First-principles data

r2SCAN run on Nb-Ni-Al compound NbNiAl2 [P4/mmm, #123], (110) surface, 8.0 Å film finished: density of states within about 0.2 eV of the Fermi energy = 0.504 states/eV per atom
AM05 run on Ta-Mo compound Ta2Mo [Cmcm, #63] finished: density of states within about 0.2 eV of the Fermi energy = 0.821 states/eV per atom